First-principles data

- Ti2Co2IrPtZn2 in P-4m2: r2SCAN electrons per atom (filled shells, Pt 5d) 9.0, band centre from the Fermi level (filled shells, Pt 5d) -4.13 eV, electrons per atom (filled shells, Zn 3d) 9.9, band centre from the Fermi level (filled shells, Zn 3d) -7.19 eV
- KAuO2 in Pmmm, absolute temperature 300 K: r2SCAN lattice thermal conductivity 11 W/(m K), isotopically pure lattice thermal conductivity 11 W/(m K), lattice thermal conductivity in 100 nm grains 8.7 W/(m K), lattice thermal diffusivity 5.1 mm²/s, isochoric heat capacity 2.15 MJ/(m³ K), heat capacity weighted anharmonic linewidth percent of frequency 2.3
- Ca8Sb5As in I-4: r2SCAN+rVV10 field gradient Vzz (As) 4.41 ×10²¹ V/m², field gradient's asymmetry (As) 0.00, quadrupole coupling size (As) 33.2 MHz, highest NQR line (As) 16.6 MHz
- Pd(NO3)2 in P2_1/c: r2SCAN+rVV10 hole mass (at 2° from c) 2.3 m_e, hole mass (along b) 4.2 m_e, hole mass (at 2° from the normal to the bc plane) 39 m_e
- Cu3MnSe4 in P-43m: r2SCAN log moment slope with log volume -0.43
- EuTi(BO3)2 in R-3: r2SCAN mean Bader basin volume (Eu) 17.4 Å³, mean Bader basin volume (Ti) 7.0 Å³, mean Bader basin volume (B) 1.6 Å³, mean Bader basin volume (O) 13.9 Å³
- trirutile Ta2VO6, (001)-plane biaxial strain: +1%: r2SCAN (remark: not the ground state) strain normal to the (001) plane -0.704 %
- R-3m Ti8C5(01-12) on I4/mmm Sr3Ti2O7(001): r2SCAN+rVV10 shortest distance across 1.90 Å, interface dipole 2.47 eV
- Ni9Ge in P4/m, (121) surface: PBEsol work function 5.17 eV
- Rb3BiO3 in P213: HSE06 volume 25.0 Å³ per atom
- Ar in Im-3m, under 2 GPa pressure: optB86b-vdW mean electron effective mass 0.51 electron masses [experimental value: Ar (solid, Fm-3m) at ambient pressure: electron mass = 0.45 m_e (from Wannier series of CH3I impurity, impurity exciton spectra)]
- Na2Cu(OH)4 in Pna2_1: r2SCAN+U mean Bader charge (Na) 0.88 e, mean Bader charge (Cu) 1.17 e, mean Bader charge (O) -1.27 e, mean Bader charge (H) 0.54 e
- CaEuBr4 in P2/m: r2SCAN+rVV10 hole mass (along b) 9.1 m_e
- amorphous Ti0.3333O0.6667, point defect Tl(Ti), site-mean value, εF = 0 at VBM, reference phases: thallium (hcp), titanium (ω): r2SCAN (remark: the same calculation in HSE06 failed its lab check; a learned potential made the glass) formation energy (charge 0) 9.21 eV, formation energy (charge -1) 9.73 eV, formation energy (charge -2) 12.22 eV, formation energy (charge -3) 13.83 eV
- chalcopyrite CdSiAs2: HSE06 volume 24.0 Å³ per atom
- CaPt(BO3)2 in R-3: r2SCAN cohesive energy with spin-orbit coupling 5.91 eV/atom
- NiSeS in F-43m: r2SCAN+rVV10 mean linear thermal expansion at 300 K in the full quasi-harmonic approximation by r2SCAN 4.5 10⁻⁶/K, share of the positive part of the expansion at 300 K that modes with a negative Grüneisen parameter cancel, by r2SCAN with dispersion forces 3 %
- W2MnFe5B2 in P4/mbm: r2SCAN computed band gap with spin-orbit coupling 0.00 eV
- Zn5Te4S in Imm2, F on Te's site, site 4d at 0 0.3 0.29: r2SCAN+rVV10 with HSE06 band edges emission width at 300 K (electron capture at charge 0) 0.43 eV
- MgBeSi2P4 in I-4: r2SCAN hole mass (harmonic mean over directions) 0.405 m_e, shear modulus (Hill average) 52.13 GPa, Young's modulus (Hill average) 130.8 GPa, highest zone-centre vibration of the computed cell 518.0 cm⁻¹, Poisson's ratio (Hill average) 0.255, longitudinal speed of sound in a polycrystal 8.182 km/s
- Na3As-type Li3P: HSE06@PBE computed smallest direct gap 2.882 eV
- PbSnSSe in P2/m, (010)-plane biaxial strain: +0.8%: r2SCAN (remark: without LO-TO splitting) highest zone-center phonon frequency 203 cm⁻¹
- P4/nmm NaMgAs(101) on I4/mmm Pr2O2Te(101), fit 3: r2SCAN+rVV10 with HSE06 band edges (remark: 4f levels left out) valence offset (film less substrate) 0.272 eV, conduction offset (film less substrate) -0.219 eV
- Li2CaNiF6 in R3: r2SCAN+U volume 11.1 Å³ per atom